Computed values

rhombohedral NiPdF6 (space group R-3), Co dopant on a Ni site, sublattice concentration 1/4 by PBEsol+DMFT => largest paramagnetic-state d-shell local moment at long times 2.854 μB, maximum instantaneous local moment of a d shell 2.882 μB
tetragonal In3Ni2Mn (space group P4/mmm), pressure: 6 GPa by PBEsol+DMFT => largest paramagnetic-state d-shell local moment at long times 2.981 μB, maximum instantaneous local moment of a d shell 3.243 μB
VRh (space group P4/mmm) by PBEsol+DMFT => largest paramagnetic-state d-shell local moment at long times 0.387 μB, maximum instantaneous local moment of a d shell 1.922 μB, quasiparticle mass enhancement factor m*/mb 1.370
rhombohedral Ti2W3Ta2 (space group R-3m), using the Ta2W3Mo2 cell parameters by PBEsol+DMFT => largest paramagnetic-state d-shell local moment at long times 0.166 μB, maximum instantaneous local moment of a d shell 1.611 μB, quasiparticle mass enhancement factor m*/mb 1.062
orthorhombic NbO2 (space group Fmm2) by PBEsol+DMFT => largest paramagnetic-state d-shell local moment at long times 0.197 μB, maximum instantaneous local moment of a d shell 1.478 μB, quasiparticle mass enhancement factor m*/mb 1.172
PdInF6 (space group P-1), +2.4% uniaxial strain along [100] by PBEsol+DMFT => largest paramagnetic-state d-shell local moment at long times 0.892 μB, maximum instantaneous local moment of a d shell 1.151 μB
Cr3Si-type V3Ge, uniaxial strain ∥ [110]: -2.4% by PBEsol+DMFT => largest paramagnetic-state d-shell local moment at long times 0.307 μB, maximum instantaneous local moment of a d shell 1.889 μB, quasiparticle mass enhancement factor m*/mb 1.321
tetragonal Ni3Pt2 (space group I4/mmm), using the Pt2Ag3 cell parameters by PBEsol+DMFT => largest paramagnetic-state d-shell local moment at long times 0.777 μB, maximum instantaneous local moment of a d shell 1.082 μB
rhombohedral AlFeH6 (space group R-3) by PBEsol+DMFT => largest paramagnetic-state d-shell local moment at long times 1.157 μB, maximum instantaneous local moment of a d shell 1.689 μB
stannite SnCoAg2S4, -0.8% biaxial strain parallel to (100) by PBEsol+DMFT => largest paramagnetic-state d-shell local moment at long times 2.836 μB, maximum instantaneous local moment of a d shell 2.877 μB
LaZrMn4 (space group Pmma), 2 + 2 superlattice by PBEsol+DMFT => largest paramagnetic-state d-shell local moment at long times 2.295 μB, maximum instantaneous local moment of a d shell 2.873 μB
monoclinic Ti2SiGe (space group P2_1/c), 2/2 SL by PBEsol+DMFT => largest paramagnetic-state d-shell local moment at long times 0.065 μB, maximum instantaneous local moment of a d shell 1.643 μB, quasiparticle mass enhancement factor m*/mb 1.149